güggenite (Cu<sub>2</sub>MgO<sub>3</sub>)
functional: MACE-MPA-0 (machine-learned potential)
volume of the conventional unit cell (12 atoms): 124.6 Å³

AlScY<sub>2</sub>O<sub>6</sub> [P-6m2, No. 187]
functional: AM05
unit-cell volume (Z = 1): 126.3 Å³

AgNi2Sn [Pmm2]
functional: PBE
unit cell volume: 122.3 Å³
number of formula units Z: 2

K<sub>2</sub>TeI<sub>2</sub>Cl<sub>4</sub> [I4/m, No. 87]
functional: r²SCAN+rVV10
unit-cell volume (Z = 2): 592.4 Å³

CdLiSb [P6<sub>3</sub>mc, No. 186]
functional: r²SCAN
volume of the conventional unit cell: 147.4 Å³
number of formula units Z: 2

Ca5Ni2N6 [I4/mmm]
functional: r²SCAN
unit-cell volume: 387.7 Å³
number of atoms in the cell: 26
volume per atom: 14.91 Å³

LaCsSb<sub>2</sub>O<sub>7</sub> [P4/mmm, No. 123]
functional: r²SCAN
unit-cell volume: 174.1 Å³
number of formula units Z: 1

MoWSe<sub>2</sub>S<sub>2</sub> [P3m1, No. 156]
functional: PBE+D3(BJ)
cell volume: 110.9 Å³
number of formula units Z: 1

ordered Mg<sub>0.6</sub>Cd<sub>0.4</sub> [C2/m, No. 12]
functional: PBEsol
remark: doubtful: it relaxed to a cell whose proportions differ from the given one's by over 8%
volume of the conventional unit cell: 221.5 Å³
number of atoms in the cell: 10

Al<sub>3</sub>PdTi<sub>2</sub> [R-3m, No. 166]
functional: r²SCAN+D3(BJ)
cell volume V (hexagonal axes): 278.6 Å³
number of formula units Z: 3

ordered Cd<sub>0.75</sub>Hg<sub>0.25</sub>S<sub>0.5</sub>Se<sub>0.5</sub> [P3m1, No. 156]
functional: PBEsol
conventional cell volume: 212.4 Å³
number of atoms in the cell: 8
volume per atom: 26.56 Å³

Ga2AlPAs2 [P3m1]
functional: r²SCAN
conventional cell volume: 263.2 Å³
number of formula units Z: 2
volume per atom: 21.94 Å³

Zr<sub>2</sub>MgN [C2/m, No. 12]
functional: PET-OMat-S (machine-learned potential)
remark: doubtful
volume of the conventional unit cell (Z = 2): 144.8 Å³

In<sub>3</sub>Ru [P4<sub>2</sub>/mnm, No. 136]
functional: r²SCAN+D3
unit-cell volume: 354.7 Å³
number of formula units Z: 4
volume per atom: 22.17 Å³

AlY<sub>3</sub>O [R-3m, No. 166]
functional: vdW-DF2
unit cell volume (hexagonal axes): 332.9 Å³
number of atoms in the cell: 15

Ga<sub>2</sub>TeSe [P3m1, No. 156]
functional: LDA
unit-cell volume: 208.2 Å³
number of formula units Z: 2

ZnBeGe<sub>2</sub>Sb<sub>4</sub> [I-42m, No. 121]
functional: HSEsol
cell volume V (Z = 2): 417.0 Å³

Co<sub>7</sub>O<sub>8</sub> [I-4m2, No. 119]
functional: r²SCAN+U
volume of the unit cell: 365.7 Å³
number of atoms in the cell: 30
volume per atom: 12.19 Å³

ordered Cd<sub>0.75</sub>Hg<sub>0.25</sub>Sn<sub>0.5</sub>Si<sub>0.5</sub>P<sub>2</sub> [C2, No. 5]
functional: SG4
unit cell volume (32 atoms): 731.9 Å³

SnSi<sub>2</sub> [Imma, No. 74]
functional: GFN1-xTB (tight binding)
cell volume V (12 atoms): 296.1 Å³
volume per atom: 24.68 Å³

ordered W<sub>0.5</sub>Mo<sub>1.5</sub>Nb [Amm2, No. 38]
functional: PBEsol
unit-cell volume (12 atoms): 192.4 Å³

Ga<sub>5</sub>AlAs<sub>6</sub> [Cm, No. 8]
functional: PBE
volume of the conventional unit cell: 573.9 Å³
number of atoms in the cell: 24

CuLi<sub>5</sub> [Amm2, No. 38]
functional: PBEsol
conventional cell volume: 195.2 Å³
number of formula units Z: 2

RhFeZr<sub>2</sub> [Fm-3m, No. 225]
functional: r²SCAN
cell volume: 274.7 Å³
number of atoms in the cell: 16
volume per atom: 17.17 Å³